| Formula | Symmetry | Case | Theory | Remark | Formation energy with Fermi level in mid gap [eV] |
|---|---|---|---|---|---|
| AsSe2 | C2/m | Se vacancy, site 4i at 0.47 0 0.17, in the growth that favours it most | r²SCAN+rVV10 with HSE06 band edges | further charges may be stable; By its imaginary polar vibration the perfect crystal would distort at 0 K, and these numbers are for the undistorted form | 0.04 |
| rock salt calcium selenide | Fm-3m, No. 225 | Y_Ca, in the growth that favours it most | r²SCAN+rVV10 with HSE06 band edges | - | -1.01 |
| AgInTeS | Cc | S vacancy, in the growth that favours it most | r²SCAN+rVV10 with HSE06 band edges | - | 1.24 |
| CdIn4As4Se | R3m, No. 160 | V_Se, in the growth that favours it most | r²SCAN+rVV10 with HSE06 band edges | - | 1.41 |
| ZnP2S6 | C2/c, No. 15 | Al_Zn, in the growth that favours it most | r²SCAN with HSE06 band edges | - | 0.89 |
| Sr2MgGe2O7 melilite | - | F_O, site 4e at 0.36 0.86 0.73, in the growth that favours it most | r²SCAN with HSE06 band edges | - | 0.46 |
| Mg6TiO8 | Fm-3m | O vacancy, site 24e at 0.23 0 0, in the growth that favours it most | r²SCAN with HSE06 band edges | further charges may be stable | 0.74 |
| Ag6W3O8(TeO3)4 | C2/c, No. 15 | N_O, site 8f at 0.23 0.41 0.45, in equilibrium with the phases into which the crystal would decompose | r²SCAN with HSE06 band edges | - | 3.48 |